AuCa2Sb in Fm-3m, cubic, point defect v(Ca) by HSE06 -> (0/-) defect level above the top of the valence band 0.00 eV, (0/-) defect level below the bottom of the conduction band 0.36 eV, (-/2-) defect level above the top of the valence band 0.00 eV, (-/2-) defect level below the bottom of the conduction band 0.36 eV
AsPO5 in P2_12_12_1, orthorhombic by r2SCAN -> average linear CTE at 100 K 1.7 ppm/K, average linear CTE at 200 K 3.8 ppm/K, average linear CTE at room temperature 5.3 ppm/K, average linear CTE at 400 K 6.2 ppm/K, average linear CTE at 500 K 6.8 ppm/K, average linear CTE at 700 K 7.5 ppm/K